## CrWSb₄ (I422)
MACE-MPA-0 (machine-learned potential) results
highest zone-center phonon frequency of the computed cell: 164.2 cm^-1
mixing energy relative to CrSb₂ and WSb₂ in the I4/mcm structure: -13.18 meV atom⁻¹

## BeInAlS4 (I-4)
DFT-r2SCAN results
highest zone-center phonon frequency of the computed cell: 529.5 cm^-1